{"formula": "gallium nitride (GaN)", "case": "C atom occupying a Ga lattice site next to the H interstitial", "xc": "HSE06", "remark": "shallow levels aren't counted", "max. stable charge state [e]": 2, "lowest charge at which the defect is stable [e]": 0}